First-principles data

crystal & space group & functional & bulk modulus [GPa] \\
\hline
In4GaP4As & I-4m2 & GGA-PBEsol & 67 \\